Computed values

compound & space group & case & functional & ΔM_tot per vacancy [μ_B] \\
\hline
LaBi3Te6 & P21/m & neutral Bi vacancy & r2SCAN & 0.00 \\
HfS2 & P-3m1 & neutral S vacancy & r2SCAN & 0.00 \\
Ba₂AgP & R3̄m, no. 166 & V_Ag[0] center & r2SCAN & 1 \\
wolframite-type manganese molybdate & - & V_Mn[0] center & r²SCAN+U & 7 \\
ScZr2N3 & C2/m & neutral N vacancy & r2SCAN & 0.00 \\